Simulation summary

BaMnO2Se (Cmcm, no. 63) by r2SCAN and HSE06 -> max. polar LO freq. 669 cm^-1
V2SiO4 (Fd-3m, no. 227) by r2SCAN+U and HSE06 -> max. polar LO freq. 946 cm^-1
Li2Sn(OH)6 (P21/c, no. 14) by r2SCAN meta-GGA -> max. polar LO freq. 3633 cm^-1
BaSi7P10 (P1, no. 1) by r2SCAN meta-GGA -> max. polar LO freq. 535 cm^-1
Zr2TiPd4Sb4 (I-42m, no. 121) by r2SCAN meta-GGA -> max. polar LO freq. 238 cm^-1
CsY(SeO3)Cl2 (P21/c, no. 14) by r2SCAN and r2SCAN+rVV10 -> max. polar LO freq. 869 cm^-1
BaVF5 (P212121, no. 19) by r2SCAN+U and HSE06 -> max. polar LO freq. 635 cm^-1
Li6FeCl8 (I4/mmm) by r2SCAN+U and HSE06 -> max. polar LO freq. 374 cm^-1
La3MnO6 (Cmc21, no. 36) by r2SCAN+U and HSE06 -> max. polar LO freq. 656 cm^-1
SrSnOSe (Pnma) by r2SCAN and r2SCAN+rVV10 -> max. polar LO freq. 597 cm^-1
kermesite (Sb2OS2) by r2SCAN and r2SCAN+rVV10 -> max. polar LO freq. 630 cm^-1
Li5BiO5 (C2/m) by r2SCAN meta-GGA -> max. polar LO freq. 751 cm^-1
C8H20Br2CoO6 (P-1, no. 2) by r2SCAN+rVV10 and HSE06 -> max. polar LO freq. 3444 cm^-1
In3ZrF7 (P1, no. 1) by r2SCAN and r2SCAN+rVV10 -> max. polar LO freq. 566 cm^-1
cubic La2O3 by r2SCAN meta-GGA -> max. polar LO freq. 538 cm^-1
Dy2(SO3)2(SO4)·2H2O (C2/c, no. 15) by r2SCAN meta-GGA -> max. polar LO freq. 3671 cm^-1
LaPN2 (C2/c, no. 15) by r2SCAN meta-GGA -> max. polar LO freq. 1089 cm^-1
Hg3BeS4 (I-42m, no. 121) by r2SCAN meta-GGA -> max. polar LO freq. 512 cm^-1
RbCr3O8 (C2/m) by r2SCAN+U and HSE06 -> max. polar LO freq. 1039 cm^-1